| Formula | Symmetry | Theory | Net moment [μB per formula unit] |
|---|---|---|---|
| HfFeSi3 | C2221 | r2SCAN meta-GGA | 0.00 |